Calculated properties

formula, symmetry, functional, result
orthorhombic PtPdSi, Amm2, PET-OMat-S (machine-learned potential), unit cell volume (Z = 6) 263.1 Å³
CdCN2, R3m, r2SCAN, "unit cell volume (hexagonal axes, 12 atoms) 189.0 Å³"
Zr5TlSb2, I4/mcm, r²SCAN+rVV10, unit cell volume 711.7 Å³; number of atoms in the cell 32
orthorhombic Sc8C4S2TeSe, Imm2, r2SCAN, unit cell volume 522.2 Å³; number of formula units Z 2
hexagonal BaSrBe2Si2, P-6m2, r2SCAN, unit cell volume 137.3 Å³; number of formula units Z 1; volume per atom 22.89 Å³
tetragonal ordered Cd0.5Hg0.5Se, P4/mmm, PBEsol, unit cell volume 272.5 Å³; number of atoms in the cell 12; volume per atom 22.71 Å³
trigonal Pt2ZnGa2, P-3m1, MS0, unit cell volume 79.03 Å³; number of atoms in the cell 5; volume per atom 15.81 Å³
tetragonal Zr2VSi2, P4/mbm, PET-OMat-S (machine-learned potential), unit cell volume (Z = 2) 170.8 Å³